Computed values

Compound  Symmetry  Theory  Remark  Total spin moment per formula unit [μB]
Mg1 Ru3 Sb3  Ia-3d, No. 230  r²SCAN+rVV10  -  0.00
Co4 Fe1 Ge3  P4/mmm, No. 123  HSE12s  another spin order may be lower  11.30
La2MnTi3O10  I-4m2  DFT-PBEsol  another spin order may be lower  5.00
Co2 Ge3 Ni2 Si1 V4  Fmm2, No. 42  DFT-PBE  another spin order may be lower  1.79
double perovskite LiSm2IrO6  -  DFT (r2SCAN)  4f moments left out  0.00
Co1 Ge2 Pd3  P3m1, No. 156  DFT (r2SCAN)  another spin order may be lower  1.29
Ni2TiIn  Fm-3m  DFT (r2SCAN)  -  0.00
hexagonal niobium diboride  -  DFT (r2SCAN)  -  0.00
Ca2 Mn1 N2  C2/m, No. 12  DFT (r2SCAN)  not the ground state; doubtful: the cell isn't fully relaxed  2.92
Ag1 Cl4 Na1  I4/mcm, No. 140  HSEsol  -  0.00
Bi2 O4 Te1 Th1  P4/mmm, No. 123  hybrid DFT (HSE06)  -  0.00
C1 Mo1 Si2 Ti1 Y2  P1, No. 1  DFT-PBEsol  -  0.27